DFT results

AgAl3 (space group I4/mmm, No. 139); r²SCAN; electronic density of states near the Fermi level (within about 0.2 eV): 0.310 states/eV per atom; ⟨vF⟩: 13.95 10⁵ m/s
Ba6N2Te3 (space group R-3c, No. 167); r2SCAN+rVV10; average volume per atom: 33.8 Å^3/atom
Hg3Te2I2 (space group C2); DD-r2SCANH with spin-orbit coupling; calculated energy gap: 2.24 eV; vs expt.: Hg3Te2I2 (C2/c): band gap = 1.93 eV
Ca3N (space group R-3, No. 148); r²SCAN (remark: the magnetic order is undecided); largest atom-resolved magnetic moment: 0.02 μB; μ0M: 0.03 T; absolute value of the spin polarization at EF: 10 %
Mg(OH)2·H2O (space group C2, No. 5); HSE06; calculated smallest valence-to-conduction band separation at the same k-point: 5.06 eV
LiNaSe (space group F-43m, No. 216); PBEsol; mass density: 2.719 g/cm3; average nearest-neighbor distance: 2.785 Å; avg. distance from Li to its 4 NNs: 2.785 Å; avg. distance from Na to its 4 NNs: 2.785 Å
C15 Au2Bi; PBEsol (remark: without LO-TO splitting); ω_max(Γ): 189 1/cm
InN3Y2 (space group P-3m1, No. 164); PBEsol; B0: 172 GPa
Ga2SbAs (space group Pmc21); r2SCAN+rVV10; formation enthalpy: -0.29 eV/atom
B1 HK; r2SCAN+rVV10; conduction-band effective mass: 0.52 m_0
O6ScTm2Y (space group P-1, No. 2); PBE; mass density: 6.77 g/cm3; energy relative to the most stable decomposition products: 1 meV atom⁻¹
CsHSO4·H2O (space group P21, No. 4); r2SCAN+rVV10; average volume per atom: 12.8 Å^3/atom
CsCl-type CdLa, pressurized to 3 GPa; PBEsol; second-order elastic constant C44: 41.98 GPa; Voigt-Reuss-Hill Poisson ratio ν_VRH: 0.365
C5GdHfTa3 (space group R3m, No. 160); r²SCAN; average volume per atom: 12.2 Å^3/atom
AgNa2P (space group Cmcm, No. 63); r2SCAN, fully quasi-harmonic; direction-averaged CLTE at room temperature (full QHA with r2SCAN): 31.5 ×10⁻⁶ K⁻¹
silicon–germanium with 40% germanium content, grown at 900 °C and doped with gallium to 10^19.63 atoms/cm³; HSE (25% exact exchange in Si, 33% in Ge) defect energies in mass action; log10 p (cm^-3): 19.63; dopant chemical potential relative to saturation: -0.256 eV
Hg5Na13 (space group I4/m, No. 87); PBE; average volume per atom: 29.9 Å^3/atom
Cl3In2S (space group R-3m, No. 166); r2SCAN+rVV10, averaged at 300 K; average effective mass of holes: 2.03 m_0
Cs2Tl2V2O7 (space group P-3m1); HSE06; calculated smallest valence-to-conduction band separation at the same k-point: 3.46 eV
Cl2Pd (space group Cm, No. 8); HSE06; calculated smallest valence-to-conduction band separation at the same k-point: 1.37 eV
CHfN2Ti2 (space group I4/mmm, No. 139); PBE; electronic density of states near the Fermi level (within about 0.2 eV): 0.366 states/eV per atom
AlO3Rh (space group P63/mmc, No. 194); r²SCAN (remark: without LO-TO splitting); ω_max(Γ): 718 1/cm
Co2IrPtSi4 (space group Pm, No. 6); PBEsol; calculated energy gap: 0.00 eV
NiSb3Zr5 (space group P63/mcm, No. 193); r²SCAN; mass density: 7.86 g/cm3; energy relative to the most stable decomposition products: -38 meV atom⁻¹; cohesive energy: 5.32 eV/atom; density of states at the Fermi level: 0.68 per eV per atom
O3PbPo (space group P41, No. 76); r²SCAN; net magnetization: 0.00 Bohr magnetons per atom
BiSbO3 (space group P21/c), temperature: 300; r²SCAN; four-phonon scattering rate of heat-carrying phonons normalized to their total rate at room temperature (Boltzmann equation, r2SCAN functional): 12 %; cutoff MFP giving half of the total lattice thermal conductivity at room temperature by the BTE with the r2SCAN meta-GGA: 13.2 nm
BaP8 (space group P-1, No. 2), gap: HSE06, wavelength: 589, thickness: 500; r2SCAN with independent particles and HSE06's gap; independent-particle electronic dielectric constant: 11.49
CNbTi8 (space group R-3m, No. 166); r²SCAN; formation enthalpy: -0.15 eV/atom
Ba2NbO6Sn (space group P4/mmm, No. 123); r²SCAN; formation enthalpy: -2.78 eV/atom
Fe2C (space group Pnnm); r²SCAN; mass density: 7.24 g/cm3; energy relative to the most stable decomposition products: 199 meV atom⁻¹; cohesive energy: 5.45 eV/atom; density of states at the Fermi level: 0.53 per eV per atom; vs expt.: Fe2C (phase not stated): density = 7.16 g/cm³ (X-ray density)
AlBTi2 (space group P63/mmc, No. 194); MACE-MPA-0 (machine-learned potential); second-order elastic constant C44: 79.92 GPa; Voigt-Reuss-Hill Poisson ratio ν_VRH: 0.300; longitudinal wave speed cL in a polycrystal: 6.913 km s⁻¹; vt (polycrystal): 3.694 km s⁻¹; Debye temperature (elastic): 502.3 K
S4ThZr2 (space group P2/m, No. 10); r²SCAN; shear modulus: 42 GPa; modulus of elasticity in tension: 110 GPa